DFT results

Task: estimate the r2SCAN meta-GGA result for Y2VO8P (I-4m2).
Answer: Raman shift of the strongest line 927 cm^-1, integrated intensity of the strongest Raman line as a percentage of the total 25, absolute Raman efficiency of the dominant peak 130 ×10⁻⁹ per cm per sr, Raman efficiency (total) 510 ×10⁻⁹ per cm per sr and average electronic contribution to the dielectric constant 3.55

Q: What does derived from AMSET without the carriers' screening of phonons (r2SCAN's bands fitted to HSE06's, with spin-orbit coupling), and from the phonons' Boltzmann equation (r2SCAN+rVV10) give for Cd2Zn2SeS3 (C2)?
A: The dimensionless figure of merit at 900 K, optimised over electron concentration, with the phonon thermal conductivity scaled from 300 K is 0.175.

Q: What does r2SCAN meta-GGA give for Pd6RhTa2 (C2/m)?
A: The ħω_p (intraband, unscreened) is 3.43 eV, the lowest principal unscreened plasma frequency is 2.90 eV, the energy of the lowest-lying plasmon is 10.06 eV, the solar-weighted absorptance of an optically thick sample is 40 %, the light transmittance τv of a 10 nm layer is 17 % and the hyperbolic window width is 0.00 eV.

Q: What does r2SCAN+U give for Al2Mn2Ca4O11 (Fmmm)?
A: The formation energy per atom is -2.9 eV per atom.

Q: What does r2SCAN meta-GGA give for Pd4RuSc5 (P4/mmm)?
A: The volume is 18 Å3/atom.

Task: estimate the r2SCAN meta-GGA result for MoCu3 (Pm-3m) (remark: not the ground state).
Answer: DOS near EF (about ±0.2 eV) 1.179 states/eV per atom, avg. Fermi velocity vF 1.971 10⁵ m/s, electron spin polarization in an energy window around EF -71.94 % and largest on-site spin moment 1.413 μB

Q: What does r2SCAN meta-GGA give for Np2CaCs3O9 (P-3m1)?
A: The magnetization M is 0.0 μB/atom.

Task: estimate the r2SCAN meta-GGA result for La3B2N4 (Immm).
Answer: shortest B–N bond length 1.48 angstrom and shortest La–N bond length 2.55 angstrom

Q: What does r2SCAN meta-GGA give for Ga2Zn5Pt4 (P2/m)?
A: The Ga 4p orbital occupancy per atom is 2.3 and the EF-referenced center of mass of the occupied Ga 4p partial DOS is -4.27 eV.

Task: estimate the r2SCAN meta-GGA result for TaTi2B4 (Immm).
Answer: absorption cross section per unit volume of a small sphere in water from 400 to 700 nm 13 μm²/μm³ and absorption cross section per unit volume of a small sphere in water from 700 to 1350 nm 4.7 μm²/μm³

Q: What does HSE06 hybrid DFT give for Al10Si2O19 (Pm)?
A: The computed Eg^dir is 5.80 eV.

Q: What does r2SCAN meta-GGA give for Pt12RhFe3 (P4/mmm)?
A: The shortest Fe–Pt bond length is 2.72 angstrom, the closest Pt–Pt contact distance is 2.74 angstrom and the shortest Rh–Pt bond length is 2.75 angstrom.